DFT results

compound	symmetry	system	functional	O vacancy formation energy E_vac at the surface [eV]
PbNiV2O8	C2/m	element: O	r2SCAN+U	0.42